{"compound": "Sr3InO", "space_group": "C2/m", "method": "r2SCAN+rVV10", "Sr-4d N(E_F) per eV per Sr atom": 0.38, "In-5s N(E_F) per eV per In atom": 0.030, "In-5p N(E_F) per eV per In atom": 0.62, "O-2p N(E_F) per eV per O atom": 0.034}
{"compound": "rhombohedral Pd3AuP8", "space_group": "R-3", "method": "DFT-r2SCAN", "Pd-4d N(E_F) per eV per Pd atom": 0.36, "Au-5d N(E_F) per eV per Au atom": 0.35, "P-3p N(E_F) per eV per P atom": 0.33}
{"compound": "Hf4MnPd", "space_group": "P4/mmm", "method": "DFT-r2SCAN", "Hf-5d N(E_F) per eV per Hf atom": 0.81, "Mn-3d N(E_F) per eV per Mn atom": 0.77, "Pd-4d N(E_F) per eV per Pd atom": 0.38}
{"compound": "triclinic Pd2Au6Ga", "space_group": "P-1", "method": "DFT-r2SCAN", "Pd-4d N(E_F) per eV per Pd atom": 0.33, "Au-5d N(E_F) per eV per Au atom": 0.11, "Ga-4s N(E_F) per eV per Ga atom": 0.16, "Ga-4p N(E_F) per eV per Ga atom": 0.43}
{"compound": "monoclinic Zr3FeIr2Ga2Al", "space_group": "Cm", "method": "DFT-r2SCAN", "Zr-4d N(E_F) per eV per Zr atom": 0.26, "Fe-3d N(E_F) per eV per Fe atom": 0.53, "Ir-5d N(E_F) per eV per Ir atom": 0.19, "Ga-4s N(E_F) per eV per Ga atom": 0.017, "Ga-4p N(E_F) per eV per Ga atom": 0.15, "Al-3p N(E_F) per eV per Al atom": 0.16}
{"compound": "orthorhombic CaCuAg2Al2", "space_group": "Cmmm", "method": "DFT-r2SCAN", "Ca-3d N(E_F) per eV per Ca atom": 0.46, "Cu-3d N(E_F) per eV per Cu atom": 0.068, "Ag-4d N(E_F) per eV per Ag atom": 0.049, "Al-3p N(E_F) per eV per Al atom": 0.38}
{"compound": "tetragonal Ir4InSn6", "space_group": "I-42m", "method": "DFT-r2SCAN", "Ir-5d N(E_F) per eV per Ir atom": 0.29, "In-5s N(E_F) per eV per In atom": 0.22, "In-5p N(E_F) per eV per In atom": 0.23, "Sn-5s N(E_F) per eV per Sn atom": 0.042, "Sn-5p N(E_F) per eV per Sn atom": 0.17}
{"compound": "FeNi5Pt6", "space_group": "Cmmm", "method": "DFT-r2SCAN", "Fe-3d N(E_F) per eV per Fe atom": 0.32, "Ni-3d N(E_F) per eV per Ni atom": 1.15, "Pt-5d N(E_F) per eV per Pt atom": 0.47}
{"compound": "tetragonal Ba3CaAu4", "space_group": "P4/mmm", "method": "DFT-r2SCAN", "Ba-5d N(E_F) per eV per Ba atom": 1.04, "Ca-3d N(E_F) per eV per Ca atom": 0.52, "Au-5d N(E_F) per eV per Au atom": 0.053}
{"compound": "rhombohedral Zr3VFe8", "space_group": "R3m", "method": "DFT-r2SCAN", "Zr-4d N(E_F) per eV per Zr atom": 0.69, "V-3d N(E_F) per eV per V atom": 1.42, "Fe-3d N(E_F) per eV per Fe atom": 0.59}
{"compound": "ScNi2Al2", "space_group": "P4/nmm", "method": "DFT-r2SCAN", "Sc-3d N(E_F) per eV per Sc atom": 0.88, "Ni-3d N(E_F) per eV per Ni atom": 0.37, "Al-3p N(E_F) per eV per Al atom": 0.42}
{"compound": "Ta3B2S", "space_group": "P63/mmc", "method": "DFT-r2SCAN", "Ta-5d N(E_F) per eV per Ta atom": 0.39, "B-2p N(E_F) per eV per B atom": 0.073, "S-3p N(E_F) per eV per S atom": 0.072}
{"compound": "monoclinic Ca2Cu3Ga2", "space_group": "C2/m", "method": "DFT-r2SCAN", "Ca-3d N(E_F) per eV per Ca atom": 0.41, "Cu-3d N(E_F) per eV per Cu atom": 0.098, "Ga-4s N(E_F) per eV per Ga atom": 0.024, "Ga-4p N(E_F) per eV per Ga atom": 0.56}
{"compound": "monoclinic Nb2PdS6", "space_group": "C2/m", "method": "r2SCAN+rVV10", "Pd-4d N(E_F) per eV per Pd atom": 0.063, "Nb-4d N(E_F) per eV per Nb atom": 0.33, "S-3p N(E_F) per eV per S atom": 0.078}
{"compound": "hexagonal Y10Ga3Bi3", "space_group": "P-62m", "method": "DFT-r2SCAN", "Y-4d N(E_F) per eV per Y atom": 0.64, "Ga-4s N(E_F) per eV per Ga atom": 0.005, "Ga-4p N(E_F) per eV per Ga atom": 0.15, "Bi-6s N(E_F) per eV per Bi atom": 0.006, "Bi-6p N(E_F) per eV per Bi atom": 0.054}
{"compound": "orthorhombic YNiGaAl3", "space_group": "Cmcm", "method": "DFT-r2SCAN", "Y-4d N(E_F) per eV per Y atom": 0.55, "Ni-3d N(E_F) per eV per Ni atom": 0.26, "Ga-4s N(E_F) per eV per Ga atom": 0.054, "Ga-4p N(E_F) per eV per Ga atom": 0.28, "Al-3p N(E_F) per eV per Al atom": 0.21}